Ca₄Cu₂O₇ in #14 / r²SCAN's bands fitted to HSE06's (with spin-orbit coupling) / HSE06+SOC band gap of the bands used: 2.15 eV
ordered CdSe₁.₅S₀.₅ in #7 / r²SCAN's bands fitted to HSE06's (with spin-orbit coupling) / HSE06+SOC band gap of the bands used: 1.59 eV
Cu₃AuO₂ in #166, temperature: 600, bands: hse06, carriers: holes, doping: 19 / r²SCAN's bands fitted to HSE06's (with spin-orbit coupling) / HSE06+SOC band gap of the bands used: 1.71 eV
ordered Mg₀.₇₅Zn₀.₂₅O in #221 / r²SCAN's bands fitted to HSE06's (with spin-orbit coupling) / HSE06+SOC band gap of the bands used: 4.25 eV